With r2SCAN, we obtain for CaCdSe₂ (P3m1) a net moment per formula unit of 0.00 μB.
With r2SCAN, we obtain for SmCu₂Si₂ (I4/mmm) (remark: 4f moments left out) a net moment of 0.00 μB/formula unit.
Calculations on WO₂F (C2/c) with r2SCAN+U yield a net magnetic moment per formula unit of 0.00 μB.
Calculations on La₅Ag₂Al (I4/mcm) with r2SCAN yield a net moment of 0.76 μB/formula unit.
With r2SCAN+U, we obtain for Mg₄Mn₅(AsO₄)₆ (I-4) a total spin moment of 0.00 μB/formula unit.
Calculations on TmNi₃RuB₄ (Pmn2₁) with PBE (remark: 4f moments left out) yield a magnetic moment of 0.00 μB/formula unit.
Calculations on TlNi₂Se₃ (R-3m) with r2SCAN+rVV10 yield a net moment of 0.00 μB/formula unit.
With r2SCAN, we obtain for T2-MgAl2C2 (P-3m1) a total magnetic moment per formula unit of 0.00 μB.
Calculations on Y₄Ti₃O₁₂ (P1) with r2SCAN yield a total spin moment per formula unit of 0.00 μB.
Calculations on Ra2AcBiO6 (C2/m) with r2SCAN yield a total magnetic moment of 0.00 μB/formula unit.
Calculations on Na₂Mn₃SbO₈ (P31c) with r2SCAN (remark: another spin order may be lower) yield a total spin moment of 12.00 μB/formula unit.
Calculations on MnCdZn2O4 (P3m1) with PBE (remark: another spin order may be lower) yield a net moment of 4.83 μB/formula unit.
With r2SCAN, we obtain for CdZn₃Cr₄O₁₂ (Im-3) (remark: another spin order may be lower) a magnetic moment per formula unit of 8.0 μB.
With vdW-DF-cx, we obtain for digallium tritelluride (Cc) a net magnetic moment per formula unit of 0.00 μB.
Calculations on W2B (I4/mcm) with r2SCAN yield a net magnetic moment of 0.00 μB per formula unit.
Calculations on Ce₂O₂S (P-3m1) with HSE06 yield a total magnetic moment of 2.0 μB/formula unit.
Calculations on CoPtNi₂ (P4/mmm) with LDA yield a total magnetic moment of 3.30 μB/formula unit.
With HSE06, we obtain for Ca4HfTi3O12 (P21/c) a net moment per formula unit of 0.00 μB.
Calculations on Ag₂Te₄O₁₁ (P-1) with r2SCAN yield a magnetic moment per formula unit of 0.00 μB.
Calculations on iron diantimonide (Pnnm) with r2SCAN (remark: other calculations of this phase find no net moment) yield a magnetic moment of 1.15 μB/formula unit.
With r2SCAN+rVV10, we obtain for CuTaNbSe₄ (P2/m) a total spin moment of 0.00 μB per formula unit.
Calculations on B1 neptunium monoselenide with OFR2 (remark: another spin order may be lower) yield a magnetic moment of 4.18 μB per formula unit.
With BLYP+SOC, we obtain for MnCo3 (P63/mmc) (remark: doubtful) a magnetic moment of 0.12 μB per formula unit.
With r2SCAN, we obtain for InGaV₂O₈ (P-3m1) a net magnetic moment of 0.00 μB per formula unit.